Crystal	Symmetry	Theory	Result
Mg2CdPI3	P4/mmm	PET-OMat-S (machine-learned potential)	cell volume V (7 atoms) 202.6 Å³
ordered InAs0.25P0.75	Cm	PET-OMat-S (machine-learned potential)	conventional cell volume (16 atoms) 435.6 Å³
HgZnCdSe3	Cc	Stillinger-Weber (force field)	cell volume V (24 atoms) 626.2 Å³
rocksalt aluminium phosphide	Fm-3m	PET-OMat-S (machine-learned potential)	conventional cell volume (8 atoms) 129.8 Å³; volume per atom 16.22 Å³
BaSr2Co3O6	C2	DFT-LDA	cell volume (24 atoms) 340.1 Å³
PtNiCo3	P3m1	DFT (PBEsol)	volume of the conventional unit cell 62.53 Å³; number of atoms in the cell 5
LiMgVO4 (lithium magnesium vanadium oxide)	Cmcm	DFT (r2SCAN)	conventional cell volume (Z = 4) 299.1 Å³; volume per atom 10.68 Å³
ZnVReO7 (zinc vanadium rhenium oxide)	P-3	r²SCAN+rVV10	cell volume V 247.6 Å³; number of formula units Z 2
Y5Rh4Sn intermetallic	P4/mmm	DFT (r2SCAN)	volume of the conventional unit cell (Z = 1) 213.4 Å³
RbGaBiH (rubidium gallium bismuth hydride)	P3m1	DFT-LDA	cell volume (Z = 1) 102.7 Å³
KNaGe2H6	Pm	DFT (PBEsol)	unit cell volume 145.1 Å³; number of formula units Z 1
Li4MnCo3O8 (lithium manganese cobalt oxide)	P2/m	DFT (PBE)	cell volume V 136.3 Å³; number of atoms in the cell 16